r2SCAN gives tetragonal Mg₂NiPd [P4/mmm] an average partial charge on magnesium by Bader partitioning of 1.57 e, an average partial charge on nickel by Bader partitioning of -1.32 e and an average partial charge on palladium by Bader partitioning of -1.82 e.
HSE06 gives the point defect Bi_Nb in Nb₂₈.₅₇O₇₁.₄₃ glass (at.%) (remark: this method failed its lab check; a learned potential made the glass) a SD of the (+1/0) level above E_V over sites of 0.54 eV, a SD of the (-1/-2) level above E_V over sites of 0.22 eV, a SD of the (0/-2) level above E_V over sites of 0.29 eV and a SD of the (+1/-2) level above E_V over sites of 0.24 eV.
r2SCAN gives Rb2LaNb2O7Cl [P4/mmm] a NN Nb–O separation of 1.77 Å, a NN La–O separation of 2.69 Å, a NN Rb–O separation of 3.12 Å and a NN Rb–Cl separation of 3.40 Å.
r²SCAN with HSE06 band edges predicts that As vacancy in PbAs2O6 [P-31m] (in the growth that favours it most) has a defect formation energy at the valence band maximum (q = -5) of 14.83 eV.
HSEsol gives rhombohedral Ge₇Si₃ [R3m] (+0.8% biaxial strain in the (11-20) plane) a mean atomic volume of 21.8 Å^3/atom.
r²SCAN+rVV10 gives the (213) face of tetragonal lead diselenide [I4/mcm] a work function Φ of 5.02 eV.
r2SCAN gives tetragonal Ga₂SiSe [I-42d] (at 300 K) a wavenumber below which vibrational modes carry 50% of the heat current of 50 1/cm and a wavenumber below which vibrational modes carry 90% of the heat current of 120 1/cm.
the study of doping limits (r²SCAN+rVV10, against HSE06's band edges) predicts that rhombohedral CdInPTe [R3m] has a Fermi-level limit for hole doping, measured upward from the top of the valence band of 0.15 eV and an n-type pinning energy below the CBM of -0.59 eV.